{"formula": "Sn3Se2S2", "sg": "C2/m", "case": "at 300 K", "xc": "r2SCAN+rVV10", "median speed (heat carriers along the worst direction) [km/s]": 0.85, "median lifetime (heat carriers along the worst direction) [ps]": 19}
{"formula": "trigonal CdSb2O6", "sg": "P-31m", "case": "at T = 300 K", "xc": "r2SCAN", "median speed (heat carriers along the best direction) [km/s]": 2.3, "median lifetime (heat carriers along the best direction) [ps]": 15}
{"formula": "orthorhombic LaYSe3", "sg": "Pnma", "case": "at T = 300 K", "xc": "r2SCAN+rVV10", "median speed (heat carriers along the worst direction) [km/s]": 1.7, "median lifetime (heat carriers along the worst direction) [ps]": 8.9}
{"formula": "orthorhombic Pr4O4Se3", "sg": "Amm2", "case": "at T = 600 K", "xc": "r2SCAN", "median speed (heat carriers along the worst direction) [km/s]": 1.8, "median lifetime (heat carriers along the worst direction) [ps]": 12}
{"formula": "trigonal Nb3SeBr7", "sg": "P3m1", "case": "at T = 300 K", "xc": "r2SCAN+rVV10", "median speed (heat carriers along the worst direction) [km/s]": 1.2, "median lifetime (heat carriers along the worst direction) [ps]": 28}
{"formula": "monoclinic Na2NpPuN4", "sg": "P2/m", "case": "at T = 600 K", "xc": "r2SCAN", "median speed (heat carriers along the best direction) [km/s]": 2.5, "median lifetime (heat carriers along the best direction) [ps]": 2.4}
{"formula": "rhombohedral RhGeTe3", "sg": "R-3", "case": "at T = 600 K", "xc": "r2SCAN+rVV10", "median speed (heat carriers along the best direction) [km/s]": 1.9, "median lifetime (heat carriers along the best direction) [ps]": 37}
{"formula": "monoclinic KLiSi2O5", "sg": "P21", "case": "at T = 600 K", "xc": "r2SCAN", "median speed (heat carriers along the worst direction) [km/s]": 1.6, "median lifetime (heat carriers along the worst direction) [ps]": 0.93}
{"formula": "orthorhombic HoPS", "sg": "Pnma", "case": "at T = 600 K", "xc": "r2SCAN", "median speed (heat carriers along the best direction) [km/s]": 1.8, "median lifetime (heat carriers along the best direction) [ps]": 5.5}
{"formula": "wolframite-type manganese tungstate", "case": "at T = 300 K", "xc": "r2SCAN+U", "median speed (heat carriers along the worst direction) [km/s]": 1.9, "median lifetime (heat carriers along the worst direction) [ps]": 9.0}
{"formula": "hexagonal ZnMoN2", "sg": "P63/mmc", "case": "at T = 300 K", "xc": "r2SCAN", "median speed (heat carriers along the worst direction) [km/s]": 3.4, "median lifetime (heat carriers along the worst direction) [ps]": 6.4}
{"formula": "tetragonal Cs4Mn3Cl10", "sg": "I4/mmm", "case": "at T = 300 K", "xc": "r2SCAN+U+rVV10", "median speed (heat carriers along the best direction) [km/s]": 1.4, "median lifetime (heat carriers along the best direction) [ps]": 3.5}
{"formula": "orthorhombic SbO(AsO4)", "sg": "P212121", "case": "at T = 300 K", "xc": "r2SCAN", "median speed (heat carriers along the best direction) [km/s]": 2.4, "median lifetime (heat carriers along the best direction) [ps]": 18}
{"formula": "tetragonal Ba2Ca2SbAsO", "sg": "I4mm", "case": "at T = 600 K", "xc": "r2SCAN+rVV10", "median speed (heat carriers along the best direction) [km/s]": 2.0, "median lifetime (heat carriers along the best direction) [ps]": 5.1}
{"formula": "tetragonal YbBi2O4I", "sg": "P4/mmm", "case": "at T = 300 K", "xc": "r2SCAN", "median speed (heat carriers along the best direction) [km/s]": 1.7, "median lifetime (heat carriers along the best direction) [ps]": 11}
{"formula": "quadruple perovskite SrCu3Sn4O12", "case": "at T = 600 K", "xc": "r2SCAN", "median speed (heat carriers) [km/s]": 3.3}
{"formula": "trigonal InGeS3", "sg": "P-31m", "case": "at T = 600 K", "xc": "r2SCAN+rVV10", "median speed (heat carriers along the best direction) [km/s]": 2.5, "median lifetime (heat carriers along the best direction) [ps]": 7.0}